{"compound": "molybdenum pentoxide", "space_group": "I-4, tetragonal", "method": "r2SCAN+U", "cell volume (Z = 10) [Å³]": 945.7}
{"compound": "Cs2KAmBr6", "space_group": "Fm-3m", "method": "r2SCAN+rVV10", "cell volume [Å³]": 1629, "number of formula units Z": 4}
{"compound": "InAl2BP4", "space_group": "Amm2", "method": "PBEsol", "cell volume (Z = 2) [Å³]": 307.1}
{"compound": "In4BP3Sb2", "space_group": "Cm", "method": "r2SCAN", "cell volume [Å³]": 513.5, "number of atoms in the cell": 20, "volume per atom [Å³]": 25.67}
{"compound": "BiSnTl", "space_group": "I4mm, tetragonal", "method": "PBEsol+D3", "remark": "doubtful: it relaxed to a cell whose proportions differ from the given one's by over 8%", "cell volume [Å³]": 167.4, "number of atoms in the cell": 6, "volume per atom [Å³]": 27.90}
{"compound": "barium digermanide", "space_group": "P6/mmm, hexagonal", "method": "r2SCAN", "cell volume [Å³]": 85.03, "number of formula units Z": 1}
{"compound": "Bi3Se3O2", "space_group": "I4/mmm, tetragonal", "method": "SevenNet-0+D3(BJ) (machine-learned potential)", "cell volume (32 atoms) [Å³]": 716.4, "volume per atom [Å³]": 22.39}
{"compound": "cadmium sulfide", "space_group": "Cmcm, orthorhombic", "method": "PBE", "cell volume [Å³]": 204.9, "number of atoms in the cell": 8}
{"compound": "CuNaBa4O6", "space_group": "C2/m, monoclinic", "method": "vdW-DF3-opt2", "cell volume (Z = 2) [Å³]": 425.0, "volume per atom [Å³]": 17.71}
{"compound": "Ag2PtRb2Cs2", "space_group": "I212121, orthorhombic", "method": "r2SCAN", "cell volume (Z = 4) [Å³]": 1189, "volume per atom [Å³]": 42.46}
{"compound": "post-aragonite SrCO3", "space_group": "Pmmn", "method": "r2SCAN", "cell volume [Å³]": 116.3, "number of atoms in the cell": 10}
{"compound": "Ta2RuAl3", "space_group": "P63/mmc", "method": "r2SCAN", "cell volume [Å³]": 183.1, "number of formula units Z": 2, "volume per atom [Å³]": 15.25}
{"compound": "Al8P2As4BiSb", "space_group": "I-42m, tetragonal", "method": "r2SCAN", "cell volume (Z = 2) [Å³]": 767.7}
{"compound": "rutile-type vanadium(II) fluoride", "method": "PBE", "cell volume [Å³]": 76.63, "number of atoms in the cell": 6, "volume per atom [Å³]": 12.77}
{"compound": "titanium disulfide", "space_group": "P-3m1, trigonal", "method": "PBE+D3(BJ)", "cell volume (Z = 1) [Å³]": 53.78, "volume per atom [Å³]": 17.93}
{"compound": "Al3C", "space_group": "P-3m1, trigonal", "method": "r2SCAN", "cell volume [Å³]": 171.4, "number of atoms in the cell": 12}
{"compound": "Ti6O11", "space_group": "C2/m, monoclinic", "method": "r2SCAN", "cell volume [Å³]": 392.0, "number of formula units Z": 2}
{"compound": "In3Al2As2Sb3", "space_group": "R3m", "method": "PBEsol", "cell volume (hexagonal axes, 30 atoms) [Å³]": 895.8}
{"compound": "B1 silver bromide", "method": "r2SCAN", "cell volume [Å³]": 193.6, "number of atoms in the cell": 8, "volume per atom [Å³]": 24.20}
{"compound": "L12 Fe3Pt", "space_group": "Pm-3m", "method": "r2SCAN", "cell volume (Z = 1) [Å³]": 52.55}
{"compound": "open-framework silicon (Si24)", "method": "PET-MAD-S 1.6 (machine-learned potential)", "cell volume [Å³]": 523.3, "number of atoms in the cell": 24}
{"compound": "AgCuNi12Ir2", "space_group": "Cmmm, orthorhombic", "method": "r2SCAN", "cell volume (Z = 2) [Å³]": 371.0, "volume per atom [Å³]": 11.59}
{"compound": "Al2GaIn2As5", "space_group": "Cm, monoclinic", "method": "PET-MAD-S 1.6 (machine-learned potential)", "cell volume (20 atoms) [Å³]": 498.7}
{"compound": "cesium borohydride", "space_group": "F-43m, cubic", "method": "PBEsol", "cell volume [Å³]": 376.7, "number of atoms in the cell": 24, "volume per atom [Å³]": 15.70}